Calculations on a (001)-oriented tetragonal TiGa$_{2}$ surface (I4$_{1}$/amd) (Ga-terminated, with Ti beneath) with r2SCAN yield a displacement of surface gallium atoms away from the middle of the slab of 0.05 Å.
With r2SCAN, we obtain for a (0001)-oriented rhombohedral barium orthoborate surface (R$\bar{3}$c) (BO$_{3}$-terminated, with 3 Ba beneath) a displacement of surface oxygen atoms away from the middle of the slab of -0.25 Å and a displacement of surface boron atoms away from the middle of the slab of -0.25 Å.
With r2SCAN+rVV10, we obtain for the (101) surface of chalcopyrite MgSnAs2 (I-42d) (ending in half a plane of As over Mg, As and Sn) a displacement of surface arsenic atoms away from the middle of the slab of -0.35 Å.
With r2SCAN, we obtain for a (100)-oriented tetragonal ZrTa$_{3}$C$_{4}$ surface (I4/mmm) (ZrTa$_{3}$C$_{4}$-terminated, with ZrTa$_{3}$C$_{4}$ beneath) a displacement of surface carbon atoms away from the middle of the slab of 0.02 Å, a displacement of surface tantalum atoms away from the middle of the slab of -0.17 Å and a displacement of surface zirconium atoms away from the middle of the slab of 0.04 Å.
Calculations on a (100)-oriented triclinic Sm(IO$_{3}$)$_{3}$·2H$_{2}$O surface (P$\bar{1}$) (terminated by half a layer of O, with half a layer of O and O beneath) with r2SCAN+rVV10 yield a displacement of surface oxygen atoms away from the middle of the slab of 0.16 Å.
Calculations on a (101)-oriented tetragonal PdPt$_{2}$ surface (I4/mmm) (terminated by half a layer of Pd, with Pt beneath) with r2SCAN yield a displacement of surface palladium atoms away from the middle of the slab of -0.11 Å.
Calculations on a (101)-oriented tetragonal LaCuSb$_{2}$ surface (P4/nmm) (Sb-terminated, with CuSb beneath) with r2SCAN+rVV10 yield a displacement of surface antimony atoms away from the middle of the slab of -0.03 Å.
With r2SCAN, we obtain for a (0001)-oriented hexagonal MgGa$_{2}$ surface (P6$_{3}$/mmc) (terminated by half a layer of Mg, with Ga beneath) a displacement of surface magnesium atoms away from the middle of the slab of -0.22 Å.